orthorhombic molybdenum(VI) oxide [Pbcn], (100)-oriented surface
functional: r²SCAN
surface energy σ: 0.6 J/m2

tetragonal LaZr₂Ga₂ [I4/mmm], (100)-oriented surface, film 6.4 angstroms in thickness
functional: GGA-PBEsol
surface energy σ: 1.6 J/m2

rhombohedral germanium diselenide [R-3m], (0001)-oriented surface
functional: r2SCAN+rVV10
surface energy σ: 0.1 J/m2

monoclinic NiTi₂S₄ [C2/m], (40-1)-oriented surface, terminated by S over Ti
functional: r²SCAN
surface energy σ: 0.5 J/m2